With r2SCAN meta-GGA, we obtain for Y2Ba3O5Cl2 [No. 139] a total magnetic moment of 0.00 μB/formula unit.
With r2SCAN meta-GGA, we obtain for Zr2NbAl intermetallic [No. 131] a total magnetic moment of 0.47 μB/formula unit.
With GGA-PBEsol, we obtain for TaMn2 intermetallic [No. 194] (remark: in its own antiferromagnetic order) a total magnetic moment of 0.00 μB/formula unit.
Calculations on V2CO [No. 123] with RPBE (remark: not the ground state; doubtful) yield a total magnetic moment of 0.84 μB/formula unit.
Calculations on layered perovskite RuSr2O4 [No. 139] with vdW-DF2 (remark: in its own antiferromagnetic order) yield a total magnetic moment of 0.00 μB/formula unit.
Calculations on LaTeF [No. 194] with r2SCAN meta-GGA yield a total magnetic moment of 0.00 μB/formula unit.
With r2SCAN meta-GGA, we obtain for Fe2MnSb (iron manganese antimonide) [No. 225] a total magnetic moment of 0.00 μB/formula unit.
Calculations on Ni3Pt [Pnma] with r2SCAN meta-GGA yield a total magnetic moment of 2.65 μB/formula unit.
With r2SCAN+rVV10, we obtain for AlSe [P63/mmc] a total magnetic moment of 0.00 μB/formula unit.
Calculations on SrLuFe4O7 (strontium lutetium iron oxide) [No. 9] with r2SCAN meta-GGA (remark: another spin order may be lower) yield a total magnetic moment of 1.00 μB/formula unit.
With LDA+U+SOC, we obtain for perovskite UKO3 (remark: other calculations of this phase find no net moment) a total magnetic moment of 0.58 μB/formula unit.
With r2SCAN+rVV10, we obtain for 2H-NbS2 a total magnetic moment of 0.00 μB/formula unit.
Calculations on RuCo intermetallic [No. 166] with r2SCAN meta-GGA (remark: not the ground state) yield a total magnetic moment of 2.19 μB/formula unit.
With r2SCAN meta-GGA, we obtain for HfCo2Ga intermetallic [No. 131] (remark: another spin order may be lower) a total magnetic moment of 1.19 μB/formula unit.
With r2SCAN+U, we obtain for PrBi8Fe7B16O48 [No. 146] (remark: 4f moments left out) a total magnetic moment of 5.00 μB/formula unit.
Calculations on TiOCl2 [C2/m] with r2SCAN+rVV10 yield a total magnetic moment of 0.00 μB/formula unit.
With HSE06 hybrid DFT, we obtain for cubic CrN (remark: not the ground state) a total magnetic moment of 2.98 μB/formula unit.
With GGA-PBEsol, we obtain for Fe6HfGe4Si2 [No. 191] (remark: doubtful) a total magnetic moment of 0.00 μB/formula unit.
With r2SCAN meta-GGA, we obtain for Ag2MnGaSe4 (silver manganese gallium selenide) [No. 40] (remark: another spin order may be lower) a total magnetic moment of 4.27 μB/formula unit.
Calculations on GeP2 [No. 205] with r2SCAN meta-GGA yield a total magnetic moment of 0.00 μB/formula unit.
With r2SCAN meta-GGA, we obtain for CdAlSbTe [Pmm2] a total magnetic moment of 0.00 μB/formula unit.
Calculations on Cr2MnSe3S [No. 8] with r2SCAN meta-GGA yield a total magnetic moment of 0.00 μB/formula unit.
Calculations on CaTaF7 (calcium tantalum fluoride) [No. 74] with r2SCAN meta-GGA yield a total magnetic moment of 0.00 μB/formula unit.
With r2SCAN meta-GGA, we obtain for Cu8Ti15WO40 (copper titanium tungsten oxide) [No. 1] (remark: the magnetic order is undecided) a total magnetic moment of 6.00 μB/formula unit.
Calculations on Bi2TeS2 [R3m] with r2SCAN meta-GGA yield a total magnetic moment of 0.00 μB/formula unit.
With r2SCAN meta-GGA, we obtain for Cu2NiInF7 (copper nickel indium fluoride) [No. 74] a total magnetic moment of 0.00 μB/formula unit.
With r2SCAN+rVV10, we obtain for CaLa2I6 [C2/m] a total magnetic moment of 0.00 μB/formula unit.
Calculations on TiZn2Al intermetallic [No. 123] with r2SCAN meta-GGA yield a total magnetic moment of 0.00 μB/formula unit.
Calculations on Ir2La3B2N3 [No. 139] with r2SCAN meta-GGA yield a total magnetic moment of 0.00 μB/formula unit.
With r2SCAN+rVV10, we obtain for Sc2KAsS2 [No. 194] a total magnetic moment of 0.00 μB/formula unit.
With GGA-PBEsol, we obtain for VIn2FCl4 [No. 123] (remark: another spin order may be lower) a total magnetic moment of 2.0 μB/formula unit.
With PBE+U, we obtain for GdPt3Ge [P4/nmm] (remark: another spin order may be lower) a total magnetic moment of 7.08 μB/formula unit.